Simulation summary

Ca5CrNi2O8 [P4/mmm, No. 123] by r²SCAN -> density of states within about 0.4 eV of the Fermi level 0.160 states/eV per atom, spin polarisation near the Fermi level -47.89 %, largest spin moment on one atom 2.822 μB
chalcopyrite AgInS2 [I-42d], In vacancy, in the growth that favours it most by r2SCAN with HSE06 band edges (remark: further charges may be stable) -> formation energy with Fermi level at valence band top (charge -3) 5.82 eV
PdAlTe4 [C2/m] by r2SCAN+rVV10 -> colour CIELAB (L*) 84, colour CIELAB (a*) -1, colour CIELAB (b*) 15, colour CIELAB (C*) 15
Nb3GeC [Cmcm, No. 63] by r²SCAN -> field gradient Vzz (Ge) -2.16 ×10²¹ V/m², field gradient's asymmetry (Ge) 0.71, quadrupole coupling size (Ge) 10.3 MHz, highest NQR line (Ge) 1.64 MHz, field gradient Vzz (C) -0.84 ×10²¹ V/m², field gradient's asymmetry (C) 0.56
Y2Ni3AuGe4 [P-4m2, No. 115] by r²SCAN -> electrons per atom (filled shells, Y 4d) 2.2, band centre from the Fermi level (filled shells, Y 4d) -2.82 eV, electrons per atom (filled shells, Ni 3d) 8.9, band centre from the Fermi level (filled shells, Ni 3d) -2.17 eV, electrons per atom (filled shells, Au 5d) 9.5, band centre from the Fermi level (filled shells, Au 5d) -5.64 eV
C12H13NO3RuSi [P-1] by r2SCAN+rVV10 -> mean Bader basin volume (N) 12.5 Å³, mean Bader basin volume (H) 6.8 Å³, mean Bader basin volume (Ru) 15.1 Å³, mean Bader basin volume (Si) 4.5 Å³, mean Bader basin volume (C) 12.0 Å³, mean Bader basin volume (O) 19.7 Å³
AuSn [Pnma, No. 62], (1 0 0) face, 8.7 Å film by PBEsol -> surface energy 0.8 J/m2
Ce2OS2 [Pnma, No. 62] by r2SCAN shifted to the HSE06 gap -> calculated onset above band gap 0.03 eV, onset of direct absorption at 10 per μm 2.94 eV, direct absorption at 589 nm 0.00 per μm, efficiency of an ideal solar cell 0.5 μm thick by direct absorption 12.7 %